* TbCo2Ga3 [Cmcm, #63]: DFT-PBE unit cell volume (24 atoms) 382.6 Å³
* Au5Pd3Sn8 [P-3m1]: DFT-PBEsol unit-cell volume 340.0 Å³, number of atoms in the cell 16, volume per atom 21.25 Å³
* YGa3Te4 [I422, #97]: DFT-PBE volume of the conventional unit cell 433.7 Å³, number of atoms in the cell 16
* AlGaN2 [Pmn2_1, #31]: DFT-r2SCAN volume of the conventional unit cell 87.24 Å³, number of formula units Z 2
* B3As2Sb [I-4m2]: SCAN unit cell volume 181.0 Å³, number of atoms in the cell 12, volume per atom 15.09 Å³
* YCuHf2N4 [Cmcm]: WC conventional cell volume (32 atoms) 379.6 Å³
* VPd5 [Cmmm]: MEAM (force field) volume of the conventional unit cell 174.7 Å³, number of atoms in the cell 12
* ScIrS3 [P2_1/c, #14]: r²SCAN+rVV10 conventional cell volume (Z = 4) 355.6 Å³
* Nb2VMo [P4/mmm, #123]: DFT-HSE06 volume of the conventional unit cell 63.83 Å³, number of formula units Z 1, volume per atom 15.96 Å³
* Al6SiP [Fm-3m, #225]: DFT-r2SCAN unit cell volume (Z = 4) 495.4 Å³, volume per atom 15.48 Å³
* Fr2ScAgCl6 [Fm-3m, #225]: PET-MAD-S 1.6 (machine-learned potential) volume of the conventional unit cell (Z = 4) 1162 Å³
* Sn4GeTe5 [R-3m, #166]: DFT-PBEsol conventional cell volume (hexagonal axes) 898.7 Å³, number of formula units Z 3